First-principles data

At the r²SCAN+rVV10 level, MnRh3Sb4 (Pm) shows a total spin moment per formula unit of 0.00 μB.

At the r2SCAN level, CaTh(BO3)2 (R-3) shows a net magnetic moment of 0.00 μB per formula unit.

According to r²SCAN+U, spinel ZnMn2O4 has a magnetic moment of 0.00 μB per formula unit.

At the mBEEF level, BaCuO2 (Cmcm) (remark: other calculations of this phase find no net moment) shows a total magnetic moment of 1.0 μB/formula unit.

At the r2SCAN level, Np2Se5 (P42/nmc) (remark: doubtful: the k-mesh, or the interpolation on it, may be too coarse) shows a net moment per formula unit of 6.20 μB.

At the r²SCAN+U level, VSiF6 (R-3) (remark: the magnetic order is undecided) shows a magnetic moment per formula unit of 3.00 μB.

At the B3LYP level, Cu2SiS3 (Cc) shows a magnetic moment of 0.00 μB per formula unit.

At the LDA level, LaNiSi2 (Cmcm) shows a total spin moment of 0.00 μB/formula unit.